Compound; Space group; Theory; Result
Sr2NiSn6; P-3m1; r2SCAN meta-GGA; "states at the Fermi level per eV per atom of its element (Sr 4d) 0.23; states at the Fermi level per eV per atom of its element (Ni 3d) 0.43; states at the Fermi level per eV per atom of its element (Sn 5s) 0.085; states at the Fermi level per eV per atom of its element (Sn 5p) 0.37"
Nb3AlN; Cmcm; r2SCAN meta-GGA; "states at the Fermi level per eV per atom of its element (Nb 4d) 0.70; states at the Fermi level per eV per atom of its element (Al 3p) 0.12; states at the Fermi level per eV per atom of its element (N 2p) 0.10"
Sr6Pd3Au; P21/m; r2SCAN meta-GGA; "states at the Fermi level per eV per atom of its element (Sr 4d) 0.48; states at the Fermi level per eV per atom of its element (Pd 4d) 0.069; states at the Fermi level per eV per atom of its element (Au 5d) 0.030"
La8Sb3AsTe4; R-3m; r2SCAN+rVV10; "states at the Fermi level per eV per atom of its element (La 5d) 0.63; states at the Fermi level per eV per atom of its element (La 4f) 0.11; states at the Fermi level per eV per atom of its element (Sb 5s) 0.002; states at the Fermi level per eV per atom of its element (Sb 5p) 0.075; states at the Fermi level per eV per atom of its element (As 4s) 0.003; states at the Fermi level per eV per atom of its element (As 4p) 0.052"
Eu6OsO12; R-3; r2SCAN meta-GGA; "states at the Fermi level per eV per atom of its element (Eu 5d) 0.074; states at the Fermi level per eV per atom of its element (Eu 4f) 0.97; states at the Fermi level per eV per atom of its element (Os 5d) 3.06; states at the Fermi level per eV per atom of its element (O 2p) 0.32"
Y2Rh4Cu2B; I4/mmm; r2SCAN meta-GGA; "states at the Fermi level per eV per atom of its element (Y 4d) 0.15; states at the Fermi level per eV per atom of its element (Rh 4d) 0.24; states at the Fermi level per eV per atom of its element (Cu 3d) 0.030; states at the Fermi level per eV per atom of its element (B 2p) 0.13"
ScCuZn2; Fm-3m; r2SCAN meta-GGA; "states at the Fermi level per eV per atom of its element (Sc 3d) 0.84; states at the Fermi level per eV per atom of its element (Cu 3d) 0.14; states at the Fermi level per eV per atom of its element (Zn 3d) 0.009"
MoPd9Cu2; P4/mmm; r2SCAN meta-GGA; "states at the Fermi level per eV per atom of its element (Mo 4d) 1.61; states at the Fermi level per eV per atom of its element (Pd 4d) 0.84; states at the Fermi level per eV per atom of its element (Cu 3d) 0.30"
BaY2Mg3; P4/mmm; r2SCAN meta-GGA; "states at the Fermi level per eV per atom of its element (Ba 5d) 1.15; states at the Fermi level per eV per atom of its element (Y 4d) 1.50"
FeNi2Cu; P4/mmm; r2SCAN meta-GGA; "states at the Fermi level per eV per atom of its element (Fe 3d) 0.65; states at the Fermi level per eV per atom of its element (Ni 3d) 0.53; states at the Fermi level per eV per atom of its element (Cu 3d) 0.19"
La3Ga2Ge3; Cmcm; r2SCAN meta-GGA; "states at the Fermi level per eV per atom of its element (La 5d) 0.44; states at the Fermi level per eV per atom of its element (La 4f) 0.065; states at the Fermi level per eV per atom of its element (Ga 4s) 0.015; states at the Fermi level per eV per atom of its element (Ga 4p) 0.20; states at the Fermi level per eV per atom of its element (Ge 4s) 0.006; states at the Fermi level per eV per atom of its element (Ge 4p) 0.15"
MgCu4ZnAl2; P4/mmm; r2SCAN meta-GGA; "states at the Fermi level per eV per atom of its element (Cu 3d) 0.052; states at the Fermi level per eV per atom of its element (Zn 3d) 0.007; states at the Fermi level per eV per atom of its element (Al 3p) 0.33"
CaNiO3; I4/mcm; r2SCAN+U; "states at the Fermi level per eV per atom of its element (Ca 3d) 0.019; states at the Fermi level per eV per atom of its element (Ni 3d) 0.16; states at the Fermi level per eV per atom of its element (O 2p) 0.31"
Sr3Rh2Zn4; C2/m; r2SCAN meta-GGA; "states at the Fermi level per eV per atom of its element (Sr 4d) 0.42; states at the Fermi level per eV per atom of its element (Rh 4d) 0.41; states at the Fermi level per eV per atom of its element (Zn 3d) 0.009"
BaCu2S3; Immm; r2SCAN meta-GGA; "states at the Fermi level per eV per atom of its element (Ba 5d) 0.056; states at the Fermi level per eV per atom of its element (Cu 3d) 0.49; states at the Fermi level per eV per atom of its element (S 3p) 0.59"
Ti3WMo2B4; Amm2; r2SCAN meta-GGA; "states at the Fermi level per eV per atom of its element (Ti 3d) 0.53; states at the Fermi level per eV per atom of its element (W 5d) 0.37; states at the Fermi level per eV per atom of its element (Mo 4d) 0.39; states at the Fermi level per eV per atom of its element (B 2p) 0.091"